lead dioxide (Pnma, no. 62) was studied in r2SCAN+rVV10, where its magnetic moment equals 0.00 μB per formula unit.
CdAu<sub>2</sub>SiTe<sub>4</sub> (I-4, no. 82) was studied in r2SCAN+rVV10, where its magnetic moment equals 0.00 μB per formula unit.
titanium pyrophosphate (P2<sub>1</sub>, no. 4) was studied in r2SCAN+U, where its net moment per formula unit equals 0.00 μB.
TiTa<sub>2</sub>Tc (P4mm, no. 99) was studied in r2SCAN+rVV10, where its total magnetic moment per formula unit equals 0.00 μB.
MnAlSi (Fdd2) was studied in r²SCAN, where its magnetic moment equals 0.00 μB per formula unit.
Within r2SCANh, CrTi<sub>15</sub>S<sub>32</sub> (R-3m, no. 166) (remark: the magnetic order is undecided) is found to have a net moment per formula unit of 3.50 μB.
Within r²SCAN, Co4Rh (I4/m) is found to have a magnetic moment of 8.51 μB/formula unit.
Zn<sub>15</sub>RhTe<sub>16</sub> (I-42m, no. 121) was studied in r2SCAN+rVV10, where its total magnetization per formula unit equals 1.00 μB.
Sr<sub>3</sub>InFeO<sub>6</sub> (R-3c, no. 167) was studied in r²SCAN, where its total spin moment equals 0.00 μB/formula unit.
Within r²SCAN, Fe5B2As (I4/mcm) (remark: the magnetic order is undecided) is found to have a magnetic moment of 0.00 μB per formula unit.
LaHf2Zn9 (R-3m) was studied in r²SCAN, where its total spin moment equals 1.86 μB/formula unit.
KZrS<sub>2</sub> (R-3m, no. 166) was studied in PBE, where its net magnetic moment equals 0.00 μB/formula unit.
Within r2SCAN+rVV10, Sc<sub>2</sub>Sn<sub>3</sub>N<sub>4</sub> (P-3m1, no. 164) is found to have a total spin moment per formula unit of 0.00 μB.
BaGa<sub>8</sub> (I4/mmm, no. 139) was studied in r²SCAN, where its magnetic moment equals 0.00 μB/formula unit.
Within r2SCAN+D4, Cl4O3 (P-1) is found to have a net magnetic moment of 0.00 μB per formula unit.
Within r²SCAN, ZrTiFe<sub>2</sub> (P4/mmm, no. 123) is found to have a total spin moment per formula unit of 1.37 μB.
Within r2SCAN+rVV10, antiperovskite La<sub>3</sub>AlC is found to have a total spin moment per formula unit of 0.00 μB.
ErAlO3 (Pnma) was studied in r²SCAN (remark: 4f moments left out), where its magnetic moment per formula unit equals 0.00 μB.
Within HSE06+D3(BJ), Hf2VSSe5 (P3m1) (remark: another spin order may be lower) is found to have a total spin moment of 1.00 μB per formula unit.
Within PBEsol+SOC, Mn<sub>4</sub>FePtNi<sub>4</sub> (P4mm, no. 99) (remark: another spin order may be lower) is found to have a net magnetic moment of 20.34 μB per formula unit.
Within HSE06, FeCoNi<sub>6</sub> (Cmcm, no. 63) (remark: another spin order may be lower) is found to have a total magnetic moment of 9.51 μB/formula unit.
TaCo<sub>2</sub>Te<sub>3</sub> (P2<sub>1</sub>/m, no. 11) was studied in rev-vdW-DF2 (remark: other calculations of this phase find no net moment), where its net magnetic moment equals 1.28 μB/formula unit.
PtCoPd<sub>6</sub> (R-3m, no. 166) was studied in PBE (remark: another spin order may be lower), where its total magnetic moment equals 2.99 μB/formula unit.
Within optB86b-vdW, body-centered cubic sulfur hexafluoride is found to have a magnetic moment of 0.00 μB per formula unit.